Calculated properties

crystal	symmetry	case	theory	remark	result
PtIn3	Cmcm	-	r2SCAN	-	width of the hyperbolic frequency range 0.00 eV; average interband ε₂ between 800 and 2500 nm 51
K₂LiNbSe₄	Fddd	-	an independent-particle absorption spectrum (r²SCAN+rVV10, shifted to HSE06's gap)	-	computed offset of the absorption edge above Eg 0.16 eV; birefringence Δn at 589 nm 0.156; refractive index n (λ = 589 nm) 2.45
Ti₄PdCu	P4/mmm	-	r2SCAN	-	lightness (L*) 83; CIELAB red-green coordinate a* -2; b* coordinate in CIELAB colour space 5; C* (CIELAB color) 5
Ba₃Tb₂O₅Cl₂	I4/mmm	biaxial ε∥ = -1.2%, (110) plane	PBEsol	-	V/N 19.6 Å³ per atom
Ba(BF₄)(PF₆)	P6̄2m	-	r2SCAN	-	mean net atomic charge of Ba from Bader analysis 1.83 e; mean net atomic charge of B from Bader analysis 2.53 e; mean net atomic charge of P from Bader analysis 4.01 e; mean net atomic charge of F from Bader analysis -0.84 e
BaPd2AsP	I4/mmm	-	r2SCAN	-	Im ε_inter at ħω = 3 eV 10; Im ε_inter at ħω = 5 eV 6.7
rhombohedral LaAlO₃	-	beryllium hopping between interstitial positions, charge state +2	r2SCAN	-	3D migration barrier 1.05 eV
PbO	Pnma	-	r²SCAN+rVV10 and r²SCAN	-	conduction-band Fröhlich electron–phonon coupling constant 1.13; polaron binding energy for electrons 53 meV; electron-polaron mass m_pol 0.38 m0; hole Fröhlich coupling constant 2.74; hole polaron binding energy 132 meV; polaron effective mass mp* (holes) 3.2 m0
Mg2TeSe	P3m1	Mn on Mg's site, site 1b at 1/3 2/3 0.46	r²SCAN+rVV10 with HSE06 band edges	-	zero-phonon line for electron capture in charge state +1 2.45 eV; relaxation energy for electron capture in charge state +1 0.24 eV; average phonon energy ⟨ħω⟩ for electron trapping at a defect of charge +1 29 meV; vertical emission energy for radiative electron capture by the +1 state 2.22 eV
ordered In₀.₄Al₀.₆As₀.₄Sb₀.₆	R3m	-	r²SCAN+D4	doubtful: it includes the strain energy of another functional's geometry	formation energy from the elements -0.30 eV per atom
W₂CrTe₄Se₂	P3m1	non-spin-polarized	r²SCAN+rVV10	-	V/N 24.2 Å³ per atom
AgBiO₂	P2₁/m	calculated at 600 K	r²SCAN+rVV10	-	lattice thermal conductivity 2.3 W m⁻¹ K⁻¹; kL (no isotope scattering) 2.3 W m⁻¹ K⁻¹; phonon thermal conductivity for a grain size of 100 nm 1.9 W m⁻¹ K⁻¹; lattice thermal diffusivity αL 1.0 mm²/s; volumetric specific heat at constant volume 2.29 MJ/(m³ K); mode-heat-capacity-weighted average anharmonic linewidth as a percentage of frequency 7.8